Calculated properties

- Cu2InGaO4 (space group P-3m1), F on O's site, site 2d at 1/3 2/3 0.42: r²SCAN with HSE06 band edges trap level E_t − E_v (+/0) 1.79 eV, trap depth E_c − E_t (+/0) 0.08 eV
- tetragonal InMg2CuS4 (space group I-42m, No. 121), H interstitial (H_{i}): HSE06 trap level E_t − E_v (+/−) 1.68 eV, trap depth E_c − E_t (+/−) 0.73 eV
- monoclinic AlGaCu2Se2S2 (space group C2, No. 5), vacancy on the Se sublattice (VSe): DD-RSH-CAM trap level E_t − E_v (2+/0) 0.69 eV, trap depth E_c − E_t (2+/0) 2.14 eV, trap level E_t − E_v (0/−) 2.08 eV, trap depth E_c − E_t (0/−) 0.74 eV, trap level E_t − E_v (−/2−) 2.29 eV, trap depth E_c − E_t (−/2−) 0.54 eV
- KLaS2 (space group R-3m), Mg on La's site: HSE06 trap level E_t − E_v (3+/+) 0.77 eV, trap depth E_c − E_t (3+/+) 2.72 eV, trap level E_t − E_v (+/−) 1.15 eV, trap depth E_c − E_t (+/−) 2.33 eV
- trigonal In2TeO6 (space group P321, No. 150), H interstitial (H_{i}): DD-RSH-CAM trap level E_t − E_v (+/0) 4.40 eV, trap depth E_c − E_t (+/0) 0.03 eV
- α-Al4SiC4, Si-on-Al antisite (SiAl), site 2a at 0 0 0: HSE06 (remark: further charges may be stable) trap level E_t − E_v (+/0) 1.91 eV, trap depth E_c − E_t (+/0) 0.02 eV
- β-Si3N4 (space group P63/m), O on N's site next to O on N's site: PBE0 trap level E_t − E_v (2+/0) 3.44 eV
- cubic C (space group Fd-3m, No. 227), Mg–N defect pair (MgC–NC): HSE06 trap level E_t − E_v (+/0) 1.32 eV, trap depth E_c − E_t (+/0) 3.98 eV, trap level E_t − E_v (0/−) 2.12 eV, trap depth E_c − E_t (0/−) 3.19 eV
- orthorhombic GeO (space group Pca21, No. 29), Li substitutional on Ge (LiGe): HSE06 trap level E_t − E_v (0/−) 0.14 eV, trap depth E_c − E_t (0/−) 2.57 eV
- CdCN2 (space group R-3m), Cd vacancy: r²SCAN with HSE06 band edges (remark: further charges may be stable) trap level E_t − E_v (0/2−) 0.57 eV, trap depth E_c − E_t (0/2−) 3.06 eV
- InSbSe (space group Pm), As on Se's site, site 1a at 0.6 0 0.86: r²SCAN+rVV10 with HSE06 band edges trap level E_t − E_v (0/−) 0.12 eV, trap depth E_c − E_t (0/−) 1.24 eV
- Cu2BeSiTe4 (space group I-42m), P on Si's site: r²SCAN+rVV10 with HSE06 band edges trap level E_t − E_v (+/0) 0.17 eV, trap depth E_c − E_t (+/0) 0.65 eV, trap level E_t − E_v (0/−) 0.56 eV, trap depth E_c − E_t (0/−) 0.25 eV